Simulation summary

| Crystal | Space group | Functional | Result |
|---|---|---|---|
| MgO32Si16 | P2/m | r²SCAN | nearest-neighbour bond length d(Si–O) 1.60 angstrom; nearest-neighbour bond length d(Mg–O) 3.55 angstrom |
| Ce2K3NaS6 | C2/m | r2SCAN+rVV10 | occupied S 3p band centre relative to the VBM -0.90 eV |